DFT results

- Mg2Ta2Mo3Si2N10 (R3m), (0001) surface: r2SCAN electron work function 5.52 eV
- MgRu2Al3 (P4/mmm): r2SCAN Ru quadrupolar coupling magnitude 3.33 MHz, highest zero-field quadrupole resonance frequency of the Ru nuclei 1.00 MHz
- triclinic ZnMnP2O7 (P-1): HSE06 calculated energy band gap 5.03 eV
- triclinic Ca2Co3O8 (P-1): r2SCAN+U Pugh ratio (K/G) 2.44, longitudinal sound velocity v_L 7.18 km s⁻¹, transverse sound velocity 3.70 km s⁻¹, mean sound speed 4.14 km s⁻¹, Debye temp. 553 K, minimum phonon thermal conductivity 1.6 W/m·K
- AlB2-type magnesium diboride (P6/mmm): r2SCAN worst-axis ρ_0λ 11.2 ×10⁻¹⁶ Ω m²
- orthorhombic BaInAs (Pnma), (011) slab: r2SCAN+rVV10 electron work function 2.49 eV
- orthorhombic MnGeO4 (Cmmm), T = 600 K: r2SCAN+U lattice contribution to the thermal conductivity along a within one grain of size 100 nm 12 W/m·K, single-grain lattice thermal conductivity κ_l (b axis, 100 nm grain) 10 W/m·K, grain-interior phonon thermal conductivity parallel to c at 100 nm grain size 20 W/m·K
- LaNiAs (I41md): PBEsol+DMFT largest paramagnetic-state d-shell local moment at long times 0.061 μ_B, largest instantaneous d-shell moment m_inst 0.988 μ_B, effective mass enhancement 1.180
- orthorhombic Mo5Mn6Si8 (Pnma), (100) slab: r2SCAN electron work function 4.81 eV
- YFeNi (Imma): r2SCAN CIELAB lightness L* 80, CIELAB a* 1, b* (CIELAB color) 4, CIE 1976 a,b chroma 4
- monoclinic LiAlP2S6 (C2/c): r2SCAN+rVV10 slope of E_g versus pressure -37.2 meV/GPa, calculated V(dE_g/dV) 0.78 eV, calculated derivative of the smallest direct gap with respect to ln V 0.93 eV, hydrostatic bulk modulus 21.0 GPa
- triclinic Bi3TaO7 (P-1), Ta-site Mn (MnTa), 1b (0 0 0.5), allowed μ_i giving the lowest defect E_form: r2SCAN with HSE06 band edges (remark: further charges may be stable) defect formation energy at the valence band maximum (q = -1) 1.88 eV, defect formation energy at the valence band maximum (q = -2) 3.82 eV, defect formation energy at the valence band maximum (q = -3) 6.51 eV, defect formation energy at the valence band maximum (q = -4) 10.25 eV
- monoclinic La2CrO6 (C2/c), T = 300 K: r2SCAN median group velocity of heat-carrying phonons 2.5 km s⁻¹, median phonon lifetime (heat-carrying modes) 3.9 ps
- monoclinic PZT 75/25 (Pb4Zr3TiO12) (Pm): r2SCAN+rVV10 B_0 132 GPa
- cubic Pb2Y2O7 (Fd-3m): HSE06 calculated energy band gap 2.32 eV
- cubic ScPdCuSn (F-43m): r2SCAN volume per atom 16.9 Å³/atom
- orthorhombic Ca2GeN2 (Cmce): r2SCAN density of states at the Fermi energy 0.037 per eV per atom
- tetragonal CuGa2SbS2 (I-4m2): r2SCAN ΔE_f -0.43 eV atom⁻¹
- TmZnGa (P63/mmc): r2SCAN interband ε_2 at 0.5 eV 136, interband ε_2 at 0.75 eV 37, interband ε_2 at 1 eV 17, interband ε_2 at 1.25 eV 20, interband ε_2 at 1.5 eV 23, interband ε_2 at 2 eV 13
- spinel zinc ferrite (Fd-3m): r2SCAN+U and HSE06 total (electronic + ionic) dielectric constant 15.2 [experiment: ZnFe2O4 (α): static permittivity 43]
- orthorhombic Ca2Rh3As4 (Fmmm): r2SCAN principal component of the electric field gradient at the calcium site 0.91 ×10²¹ V/m², asymmetry parameter η of the Ca EFG tensor 0.25, Ca quadrupolar coupling magnitude 0.898 MHz, highest zero-field quadrupole resonance frequency of the Ca nuclei 0.191 MHz, principal component of the electric field gradient at the arsenic site -15.9 ×10²¹ V/m², asymmetry parameter η of the As EFG tensor 0.15
- rhombohedral Cu2Cd3P10 (R3m): r2SCAN mass density 4.43 g cm⁻³, E_hull (compound itself excluded from the hull) 1 meV per atom, energy of cohesion 3.18 eV atom⁻¹
- orthorhombic Sc2GaAs (Cmcm): r2SCAN mass density 4.78 g cm⁻³, E_hull (compound itself excluded from the hull) 8 meV per atom, energy of cohesion 4.57 eV atom⁻¹, DOS at E_F 0.43 per eV per atom
- a-Se-Si-S-Ga (16 at.% Si, 13.1 at.% S and 7 at.% Ga, balance Se): a learned potential ρ 3.436 g cm⁻³, atomic number density 32.313 atoms/nm³, average coordination 2.483
- cubic FeIr7 (Fm-3m), (110) slab, outermost layer half a plane of Ir, subsurface FeIr3: r2SCAN electron work function 4.96 eV
- KZnAs (P63/mmc), (0001) surface: r2SCAN (remark: may be polar) γ_surf 0.85 J m⁻²
- orthorhombic NiZn2 (Cmcm): r2SCAN spectral extent of optical hyperbolicity 0.00 eV, ⟨ε_2^inter⟩ (800–2500 nm) 28
- orthorhombic CaLaGa3O7 (Cmm2): r2SCAN electron effective mass for density of states calculations 0.41 m₀, effective density of states in the conduction band at 300 K 6.7e+18 cm⁻³, energy separation between the two lowest conduction bands 1.29 eV, effective hole mass 2.3 m₀, hole DOS effective mass 2.9 m₀, effective density of states in the valence band at 300 K 1.3e+20 cm⁻³
- monoclinic Li2LuYSe4 (P2/m): WC directionally averaged hole effective mass (harmonic mean) 0.629 m₀
- orthorhombic Y3Ni13Ru2 (Cmmm), (310) slab: r2SCAN γ_surf 2.04 J m⁻²
- BaSr2ZnO4 (Cmcm): r2SCAN (remark: has imaginary modes) high-frequency relative permittivity 3.77, refraction index 1.94, optical birefringence 0.055, reflectance in the transparent region below the gap 0.102, electronic polarisability 15.3 Å³ per formula unit, frequency of the highest polar LO mode 597 cm^-1
- trigonal Sr3Mn2PuO9 (P-3m1): r2SCAN+U nearest-neighbour Mn–O distance 1.88 Å, nearest-neighbour Pu–O distance 2.15 Å, nearest-neighbour Sr–O distance 2.62 Å